Calculated properties

With r²SCAN with HSE06 band edges, we obtain for crystalline V$_3$Mo deposited on a-ZrO$_2$, with 4.5 interfacial O atoms per nm² (remark: a learned potential made the glass; doubtful) a hole injection barrier of 3.991 eV.
Calculations on a Sn substitutional on In (Sn$_{In}$) in intermetallic Ca$_2$Zn$_4$InGa$_3$ (P$\bar{4}$m2, no. 115) (1-in-4 replacement) with DFT (PBEsol) (remark: doubtful) yield a substitution energy E$_{sub}$ of -0.01 eV.
Calculations on Li on Ga's site next to Li on Ga's site in beta-Ga2O3 (C2/m) with hybrid DFT (HSE06) (remark: the host may rearrange around Li_Ga–Li_Ga(+1)) yield a total magnetic moment in charge state +1 of 1 μ_B.
With DFT (r2SCAN), we obtain for lithium metaplumbate (C2/c, no. 15) (remark: without LO-TO splitting) a maximum zone-center phonon frequency (no LO-TO splitting) of 570 cm^-1.
With DFT (r2SCAN), we obtain for Bi$_2$BrO$_4$Tl (P4/mmm, no. 123) a r2SCAN band gap before spin-orbit correction of 1.77 eV.
Calculations on Na2CuAsS4 (I-42m) with MACE-MPA-0 (machine-learned potential) yield a lowest optical-branch frequency at the BZ center (negative for an imaginary mode) of 75.50 cm^-1.
With r²SCAN+rVV10, we obtain for AlCrS$_3$ (aluminum chromium sulfide) (Cmc2$_1$, no. 36) a ΔE$_f$ of -1.15 eV atom⁻¹.
With SCAN+rVV10, we obtain for AlInSb$_2$ (aluminum indium antimonide) (P$\bar{4}$m2, no. 115) a calculated energy gap of 0.72 eV.
With r²SCAN+U+rVV10, we obtain for AgV2Br6 (P-31m) a local magnetic moment on V of 2.26 μ_B and a local magnetic moment on Br of -0.03 μ_B.
Calculations on a Si substitutional on N (Si$_{N}$) in Sr$_2$VN$_3$ (strontium vanadium nitride) (C2/c, no. 15) (8f (0.22, 0.34, 0.37)) with hybrid DFT (HSE06) yield a charge-state transition level (2+/3+) referenced to the VBM of 0.87 eV, a charge-state transition level (2+/3+) under the CBM of 1.66 eV, a charge-state transition level (+/2+) referenced to the VBM of 1.06 eV, a charge-state transition level (+/2+) under the CBM of 1.47 eV, a charge-state transition level (-/+) referenced to the VBM of 1.86 eV and a charge-state transition level (-/+) under the CBM of 0.68 eV.
Calculations on C2/m Ni3Sn4(20-1) on P6/mmm NbAu2(11-20) with r²SCAN+rVV10 yield an ideal work of separation of 2.78 J/m^2, a shortest film–substrate distance of 2.54 angstrom and a contact potential difference of -0.75 eV.
Calculations on CdBeSiS4 (I-4) with r²SCAN+rVV10 yield a cell volume per atom of 19.9 Å^3/atom.